Computed values

Task: estimate the r2SCAN+U result for Co$_2$CrTi$_3$P$_6$O$_{24}$ (space group R3).
Answer: VBM offset between the two spin channels 2.58 eV and fully spin-polarised energy range at the bottom of the conduction band 0.19 eV

Task: estimate the r2SCAN meta-GGA result for W$_2$TiSi$_6$ (space group C222).
Answer: enthalpy of formation -0.36 eV atom⁻¹

Q: What does r2SCAN meta-GGA give for CdMg2S2Se (space group R3m)?
A: The enthalpy of formation is -1.32 eV atom⁻¹.

Q: What does PBEsol+D3 give for GaLaAlCa (space group F$\bar{4}$3m)?
A: The min. optical phonon freq. at Γ (imag. as negative) is 118.8 cm-1.